Simulation summary

At the DFT-r2SCAN level, sodium molybdenum fluoride (NaMoF4) (P-1) shows a conventional cell volume of 157.9 Å³ and a number of atoms in the cell of 12. According to PET-OMat-S (machine-learned potential), sodium lanthanum indium iodide (NaLaIn2I6) (R3) has a unit-cell volume (hexagonal axes) of 1405 Å³, a number of atoms in the cell of 30 and a volume per atom of 46.84 Å³.